Calculated properties

DFT (PBE) gives tetragonal sodium thioantimonate [I4̄2m] a conventional cell volume (Z = 2) of 472.5 Å³. SevenNet-0+D3(BJ) (machine-learned potential) predicts that orthorhombic lanthanum bismuth indium oxide (LaBiIn₂O₆) [Imm2] has a cell volume V of 284.8 Å³ and a number of formula units Z of 2. r2SCAN+U+rVV10 gives orthorhombic zinc iron oxide (ZnFeO₂) [Fdd2] a cell volume (Z = 8) of 383.0 Å³. r2SCAN meta-GGA predicts that tetragonal Gd-Mg-Ru compound Gd₃MgRu₂ [P4/mmm] has a unit cell volume of 138.3 Å³ and a number of atoms in the cell of 6. PBE0-1/3 gives orthorhombic Cu₂SiS₃ [Cmc2₁] a conventional cell volume of 428.2 Å³ and a number of formula units Z of 4. RPBE predicts that cubic perovskite lead hafnate has a unit cell volume (Z = 1) of 73.43 Å³. rev-vdW-DF2 predicts that orthorhombic PbPtSeTe [Amm2] has a conventional cell volume of 205.2 Å³ and a number of formula units Z of 2. MACE-MPA-0 (machine-learned potential) predicts that pyrite-type magnesium ditelluride has a conventional cell volume of 359.5 Å³, a number of formula units Z of 4 and a volume per atom of 29.96 Å³.